Simulation summary

At the r2SCAN level, Pt2AuS4 (P2/m) shows an electron density of states mass of 0.50 m_e, an effective density of conduction states at 300 K of 8.9e+18 per cm³, a distance to the next conduction band of 0.16 eV, a hole mass of 0.90 m_e, a hole density of states mass of 1.1 m_e and an effective density of valence states at 300 K of 3.1e+19 per cm³. At the r2SCAN level, a randomly mixed alloy of Cu0.75Ag2.25PSe4 (Pmn21) shows a mean nearest neighbour distances (Cu–Se) of 2.44 Å and a mean nearest neighbour distances (Ag–Se) of 2.67 Å. At the r²SCAN+rVV10 level, Cu2Ga2Se7Cl8 (C2/c) shows a hole mass (at 16° from a) of 2.6 m_e, a hole mass (along b) of 7.7 m_e and a hole mass (at 16° from the normal to the ab plane) of 9.8 m_e. At the r²SCAN + SOC level, Na2SbO(OH)5 (P-1) shows a valence spin splitting of 0.00 meV, a valence spin splitting coefficient α of 0.00 eV Å, a conduction spin splitting of 0.00 meV and a conduction spin splitting coefficient α of 0.00 eV Å.